Simulation summary

Hf2TaVS4Se4 in No. 12; PBEsol+DMFT; coefficient of the T-linear term in the electronic heat capacity 71.30 mJ/(mol K²)
CoCuAl in No. 216; PBEsol+DMFT; coefficient of the T-linear term in the electronic heat capacity 7.956 mJ/(mol K²)
ScRuC2 in No. 129; PBEsol+DMFT; coefficient of the T-linear term in the electronic heat capacity 7.032 mJ/(mol K²)
TaRu in P4/mmm, at 12 GPa; PBEsol+DMFT; coefficient of the T-linear term in the electronic heat capacity 4.738 mJ/(mol K²)
TaNi2Al in Fm-3m; PBEsol+DMFT; coefficient of the T-linear term in the electronic heat capacity 5.584 mJ/(mol K²) [experimental value: Sommerfeld coefficient = 10.008 mJ/(mol K²) (Heusler)]
FeBe3 in No. 123, +1.6% uniaxial strain along [110]; PBEsol+DMFT (remark: not the ground state); coefficient of the T-linear term in the electronic heat capacity 22.716 mJ/(mol K²)
MoRh2Zn in No. 123; PBEsol+DMFT; coefficient of the T-linear term in the electronic heat capacity 6.364 mJ/(mol K²)
(010)-oriented SrRh2B2 surface in No. 70, 9.3 Å film; PBEsol+DMFT; coefficient of the T-linear term in the electronic heat capacity 5.685 mJ/(mol K²)